DFT results

Formula, Space group, Functional, Result
BiSbSeTe₂, Cm, PET-OMAD-S (machine-learned potential), unit cell volume (Z = 4) 616.5 Å³
Sn₂SbTaO₆, Pmm2, r²SCAN+rVV10, unit cell volume (Z = 1) 154.2 Å³
YBS₃, P2₁/c, DFT (r2SCAN), unit cell volume (20 atoms) 387.0 Å³
In₅Sb₃As₂, I4̄m2, DFT (PBE), unit cell volume 673.9 Å³; number of formula units Z 2
I₂O₅, Pc, r²SCAN+D4, unit cell volume 220.1 Å³; number of atoms in the cell 14; volume per atom 15.72 Å³
TeAsBr, P3m1, DFT (LDA), unit cell volume (3 atoms) 80.20 Å³
InAlO₃, P6₃/mmc, SevenNet-l3i5+D3(BJ) (machine-learned potential), unit cell volume 110.8 Å³; number of formula units Z 2
Hg3As2Cl2, P-1, optB88-vdW, unit cell volume (7 atoms) 205.7 Å³; volume per atom 29.38 Å³